Crystal & Symmetry & Case & Theory & Remark & Result \\
\hline
BaIr2Sn2 & P4/nmm & (100) surface, 4.5 Å film & DFT (PBEsol) & - & computed E_gap 0.00 eV \\
monolayer HfS2 on ZrC(100) & - & - & r2SCAN+rVV10 with HSE06 band edges & this method failed a lab check: a barrier's change between two contacts, against spectra & Φ_Bn 0.235 eV; Φ_Bp 1.818 eV \\
Ag5Sc4Ca & No. 123 & - & r2SCAN meta-GGA & - & real part of the dielectric function at 633 nm -3.1; imaginary relative permittivity (2nk) at 633 nm 6.7 \\
NbAuLi & Cmme & at 3 GPa & r2SCAN meta-GGA & - & minimum optical phonon frequency ω_min at the Γ point (imaginary modes negative) 44.40 cm-1 \\
Cs2YCu3F12 & C2/m & - & r2SCAN meta-GGA & - & volume 16.1 Å³ per atom \\
Mg3TiO8B2 & No. 26 & - & r2SCAN meta-GGA & - & minimum boron–oxygen bond distance d_min 1.34 Å; minimum titanium–oxygen bond distance d_min 1.79 Å; minimum magnesium–oxygen bond distance d_min 1.99 Å \\
Ge (100) deposited on BaHfN2 (001) & - & - & r2SCAN+rVV10 with HSE06 band edges & - & valence band step from BaHfN2 to Ge 2.05 eV; conduction band step from BaHfN2 to Ge 0.57 eV \\
IrSrGe2 & No. 166 & - & optB86b-vdW+U & - & volume 21.2 Å³ per atom \\
Cd2MgS3 & No. 44 & - & r2SCAN meta-GGA & - & CBM effective mass 0.22 m_0 \\
In2LaNaCl6 & No. 146 & - & r2SCAN+rVV10 & - & E above hull 74 meV atom⁻¹; cohesive energy (E_coh) 3.76 eV per atom; mass density 3.31 g/cm^3 \\
MgNaK3Cl6 & No. 167 & - & HSE06 hybrid DFT & - & computed smallest direct gap 6.70 eV; computed E_g^SOC 6.62 eV \\
D019 GaFe3 & No. 194 & +1.6% (10-10) biaxial strain, out-of-plane dimension fixed & HSE06 hybrid DFT & - & net magnetic moment μ 2.21 μ_B/atom \\